Calculated properties

With r²SCAN, we obtain for Sc2PdIn8 (space group P4/mmm) a colour CIELAB (L*) of 84, a colour CIELAB (a*) of 1, a colour CIELAB (b*) of 3 and a colour CIELAB (C*) of 3.

Calculations on Mg15Si (space group P-6m2) with r²SCAN yield a colour CIELAB (L*) of 95, a colour CIELAB (a*) of 0.00, a colour CIELAB (b*) of 0.00 and a colour CIELAB (C*) of 0.00.

With r²SCAN, we obtain for GaZrPt2 (space group Cmcm) a colour CIELAB (L*) of 76, a colour CIELAB (a*) of 1, a colour CIELAB (b*) of 0.00 and a colour CIELAB (C*) of 1.

With r²SCAN, we obtain for Zn15Mg2Sr2 (space group R-3m) a colour CIELAB (L*) of 89, a colour CIELAB (a*) of -1, a colour CIELAB (b*) of 0.00 and a colour CIELAB (C*) of 1.

Calculations on Mg4Pd2Au3 (space group C2/m) with r²SCAN yield a colour CIELAB (L*) of 87, a colour CIELAB (a*) of 3, a colour CIELAB (b*) of 17 and a colour CIELAB (C*) of 17.

With r²SCAN, we obtain for Ag8MgCa3 (space group R3m) a colour CIELAB (L*) of 91, a colour CIELAB (a*) of -2, a colour CIELAB (b*) of 14 and a colour CIELAB (C*) of 15.

With r²SCAN, we obtain for Ag2Au4Zn5 (space group C2/m) a colour CIELAB (L*) of 92, a colour CIELAB (a*) of 0.00, a colour CIELAB (b*) of 4 and a colour CIELAB (C*) of 4.

With r²SCAN, we obtain for ZnPdY (space group Pnma) a colour CIELAB (L*) of 79, a colour CIELAB (a*) of 1, a colour CIELAB (b*) of 7 and a colour CIELAB (C*) of 7.